Computed values

C₆H₈Ag₅N₃O₁₁S₂ (space group C2/m, No. 12) by r2SCAN+rVV10 shifted to the HSE06 gap -> threshold energy for direct absorption of 1 per micrometer 3.42 eV, calculated offset of the absorption onset above the band gap 0.06 eV, threshold energy for direct absorption of 10 per micrometer 4.43 eV, 589 nm absorption coefficient due to k-conserving transitions 0.00 per μm, theoretical maximum power conversion efficiency of a 0.5 μm thick solar cell from direct absorption 1.5 %
Co₃Ca₅Si₄O₁₆ (space group P-1, No. 2) by r2SCAN+U shifted to the HSE06 gap -> threshold energy for direct absorption of 1 per micrometer 5.26 eV, calculated offset of the absorption onset above the band gap 0.68 eV, threshold energy for direct absorption of 10 per micrometer 6.80 eV, 589 nm absorption coefficient due to k-conserving transitions 0.00 per μm, theoretical maximum power conversion efficiency of a 0.5 μm thick solar cell from direct absorption 0.0 %
Na2BrF8 (space group C2/m) by r2SCAN shifted to the HSE06 gap -> threshold energy for direct absorption of 1 per micrometer 4.00 eV, calculated offset of the absorption onset above the band gap 0.38 eV, threshold energy for direct absorption of 10 per micrometer 4.76 eV, 589 nm absorption coefficient due to k-conserving transitions 0.00 per μm, theoretical maximum power conversion efficiency of a 0.5 μm thick solar cell from direct absorption 0.2 %
RbHoMgBr6 (space group P-31c) by r2SCAN+rVV10 shifted to the HSE06 gap (remark: 4f levels left out) -> threshold energy for direct absorption of 1 per micrometer 5.72 eV, calculated offset of the absorption onset above the band gap 0.03 eV, threshold energy for direct absorption of 10 per micrometer 5.87 eV, 589 nm absorption coefficient due to k-conserving transitions 0.00 per μm, theoretical maximum power conversion efficiency of a 0.5 μm thick solar cell from direct absorption 0.0 %
Li₄Ni₃MnP₄O₁₆ (space group Pm, No. 6) by r2SCAN+U shifted to the HSE06 gap -> threshold energy for direct absorption of 1 per micrometer 4.29 eV, calculated offset of the absorption onset above the band gap 0.03 eV, threshold energy for direct absorption of 10 per micrometer 5.78 eV, 589 nm absorption coefficient due to k-conserving transitions 0.00 per μm, theoretical maximum power conversion efficiency of a 0.5 μm thick solar cell from direct absorption 0.0 %
GdBaCl₅ (space group C2/c, No. 15) by r2SCAN+rVV10 shifted to the HSE06 gap -> threshold energy for direct absorption of 1 per micrometer 5.40 eV, calculated offset of the absorption onset above the band gap 0.17 eV, threshold energy for direct absorption of 10 per micrometer 7.19 eV, 589 nm absorption coefficient due to k-conserving transitions 0.00 per μm, theoretical maximum power conversion efficiency of a 0.5 μm thick solar cell from direct absorption 0.0 %
ZrPbCa₂O₆ (space group R3, No. 146) by r2SCAN shifted to the HSE06 gap -> threshold energy for direct absorption of 1 per micrometer 4.21 eV, calculated offset of the absorption onset above the band gap 0.21 eV, threshold energy for direct absorption of 10 per micrometer 4.43 eV, 589 nm absorption coefficient due to k-conserving transitions 0.00 per μm, theoretical maximum power conversion efficiency of a 0.5 μm thick solar cell from direct absorption 0.0 %
C₁₉H₁₇N (space group P2₁, No. 4) by r2SCAN+rVV10 shifted to the HSE06 gap -> threshold energy for direct absorption of 1 per micrometer 3.78 eV, calculated offset of the absorption onset above the band gap 0.13 eV, threshold energy for direct absorption of 10 per micrometer 3.91 eV, 589 nm absorption coefficient due to k-conserving transitions 0.00 per μm, theoretical maximum power conversion efficiency of a 0.5 μm thick solar cell from direct absorption 0.4 %
NbNd₂KO₆ (space group C2/m, No. 12) by r2SCAN shifted to the HSE06 gap (remark: 4f levels left out) -> threshold energy for direct absorption of 1 per micrometer 5.50 eV, calculated offset of the absorption onset above the band gap 0.36 eV, threshold energy for direct absorption of 10 per micrometer 5.69 eV, 589 nm absorption coefficient due to k-conserving transitions 0.00 per μm, theoretical maximum power conversion efficiency of a 0.5 μm thick solar cell from direct absorption 0.0 %
ordered Rb₀.₇₅K₀.₂₅Br (space group Cmmm, No. 65) by r2SCAN+rVV10 shifted to the HSE06 gap -> threshold energy for direct absorption of 1 per micrometer 5.56 eV, calculated offset of the absorption onset above the band gap 0.01 eV, threshold energy for direct absorption of 10 per micrometer 6.33 eV, 589 nm absorption coefficient due to k-conserving transitions 0.00 per μm, theoretical maximum power conversion efficiency of a 0.5 μm thick solar cell from direct absorption 0.0 %
ordered Cs₀.₅K₀.₅TlI₂ (space group P2/m, No. 10) by r2SCAN shifted to the HSE06 gap with spin–orbit coupling -> threshold energy for direct absorption of 1 per micrometer 3.44 eV, calculated offset of the absorption onset above the band gap 0.19 eV, threshold energy for direct absorption of 10 per micrometer 3.90 eV, 589 nm absorption coefficient due to k-conserving transitions 0.00 per μm, theoretical maximum power conversion efficiency of a 0.5 μm thick solar cell from direct absorption 1.7 %
K₂NaH₂IO₆·4H₂O (space group P-1, No. 2) by r2SCAN+rVV10 shifted to the HSE06 gap -> threshold energy for direct absorption of 1 per micrometer 5.39 eV, calculated offset of the absorption onset above the band gap 0.63 eV, threshold energy for direct absorption of 10 per micrometer 5.89 eV, 589 nm absorption coefficient due to k-conserving transitions 0.00 per μm, theoretical maximum power conversion efficiency of a 0.5 μm thick solar cell from direct absorption 0.0 %
MnErCsBr₆ (space group P312, No. 149) by r2SCAN+U+rVV10 shifted to the HSE06 gap (remark: 4f levels left out) -> threshold energy for direct absorption of 1 per micrometer 5.11 eV, calculated offset of the absorption onset above the band gap 0.20 eV, threshold energy for direct absorption of 10 per micrometer 5.69 eV, 589 nm absorption coefficient due to k-conserving transitions 0.00 per μm, theoretical maximum power conversion efficiency of a 0.5 μm thick solar cell from direct absorption 0.0 %
AuGdLa₂O₆ (space group P-1, No. 2) by r2SCAN shifted to the HSE06 gap -> threshold energy for direct absorption of 1 per micrometer 3.75 eV, calculated offset of the absorption onset above the band gap 0.34 eV, threshold energy for direct absorption of 10 per micrometer 4.09 eV, 589 nm absorption coefficient due to k-conserving transitions 0.00 per μm, theoretical maximum power conversion efficiency of a 0.5 μm thick solar cell from direct absorption 0.5 %
Rb₃CrO₈ (space group I-42m, No. 121) by r2SCAN shifted to the HSE06 gap -> threshold energy for direct absorption of 1 per micrometer 3.98 eV, calculated offset of the absorption onset above the band gap 0.03 eV, threshold energy for direct absorption of 10 per micrometer 4.29 eV, 589 nm absorption coefficient due to k-conserving transitions 0.00 per μm, theoretical maximum power conversion efficiency of a 0.5 μm thick solar cell from direct absorption 0.0 %
CaBr₂·6H₂O (space group P321, No. 150) by r2SCAN+rVV10 shifted to the HSE06 gap -> threshold energy for direct absorption of 1 per micrometer 5.46 eV, calculated offset of the absorption onset above the band gap 0.10 eV, threshold energy for direct absorption of 10 per micrometer 6.56 eV, 589 nm absorption coefficient due to k-conserving transitions 0.00 per μm, theoretical maximum power conversion efficiency of a 0.5 μm thick solar cell from direct absorption 0.0 %